DFT results

orthorhombic FrAuPuSe₃ [#63]
functional: r²SCAN+rVV10 shifted to the HSE06 gap
calculated absorption onset relative to the band gap: 0.40 eV
direct absorption onset at α = 10 μm⁻¹: 1.39 eV

Gd₀.₆₂₅Y₀.₃₇₅AlO₃ [#62], statistically disordered mixed crystal
functional: DFT-r2SCAN
enthalpy of formation: -3.60 eV/atom

C4H8Br2N4Zn [P21/c]
functional: r²SCAN+rVV10
electric field gradient Vzz at Zn: 0.73 ×10²¹ V/m²
asymmetry parameter η of the Zn EFG tensor: 0.62
absolute value of eQV_zz/h at the zinc nucleus: 2.16 MHz
highest Zn NQR frequency: 0.608 MHz

R-3m Bi(0001) on Fm-3m CeO2(111)
functional: r²SCAN+rVV10
minimum interfacial distance: 2.94 Å
interface dipole Δ: -0.56 eV